Computed values

(110) FeNi3B2 surface in Fmm2, No. 42 by DFT (r2SCAN) -> work function φ 4.57 eV
GdTi6Sn4 in R-3m, (0001) surface, ending in Sn over 3 Ti by DFT (r2SCAN) -> work function φ 4.66 eV
(001) Zr4Co2In4Sn surface in P2/m, No. 10, top layer Sn, then ZrIn by DFT (r2SCAN) -> work function φ 4.58 eV
SrPdIn4 in Cmcm, (010) surface by DFT (r2SCAN) -> work function φ 4.03 eV